Co2B in Fddd; OFR2 (remark: doubtful: it includes the strain energy of another functional's geometry); total-energy difference E − E_I4/mcm: 2.46 meV/atom